Calculated properties

AlTi$_4$CN$_2$ [P6$_3$/mmc] by r²SCAN -> modulus of elasticity in shear 157 GPa, elastic modulus (E) 376 GPa, transverse contraction ratio 0.19, density ρ 4.69 g cm⁻³, bulk modulus B 205 GPa, elastic anisotropy index Aᵁ 0.03